Simulation summary

RuRhIn2 (space group Fm-3m) by DFT (r2SCAN) => electrons per atom (filled shells, Ru 4d) 7.6, band centre from the Fermi level (filled shells, Ru 4d) -1.67 eV, electrons per atom (filled shells, Rh 4d) 8.5, band centre from the Fermi level (filled shells, Rh 4d) -2.26 eV, electrons per atom (filled shells, In 5s) 0.9, band centre from the Fermi level (filled shells, In 5s) -6.60 eV
ScTi$_5$C$_4$N$_2$ (space group P$\bar{3}$m1) by DFT (r2SCAN) => energy above competing phases 4 meV/atom, states at Fermi level 0.15 per eV per atom